Within phonons alone in PBEsol, with the spins held in order, at 300 K, Heusler Co<sub>2</sub>MnSn is found to have a resistivity due to electron-phonon scattering at 300 K of 8.07 micro-ohm cm.
Hf3VB8 in P6/mmm (spin-orbit: if heavy) was studied in the Boltzmann equation for a metal (on r2SCAN's electron-phonon coupling, with PBEsol's spin-orbit correction), where its resistivity due to electron-phonon scattering at 300 K equals 12.76 micro-ohm cm, its r2SCAN electron-phonon resistivity at 300 K in the lowest-resistivity direction, including any SOC correction equals 10.99 micro-ohm cm, its resistivity anisotropy ρ<sub>max</sub>/ρ<sub>min</sub> (r2SCAN, with any spin-orbit correction) equals 1.72, its r2SCAN electron mean free path at 300 K, including any spin-orbit correction equals 14.4 nm, its τ<sub>Drude</sub> (300 K, r2SCAN, SOC-corrected where applicable) equals 18.0 fs and its line resistivity at 8 nm linewidth and 300 K (square cross-section, r2SCAN with any spin-orbit coupling correction) equals 25.8 micro-ohm cm.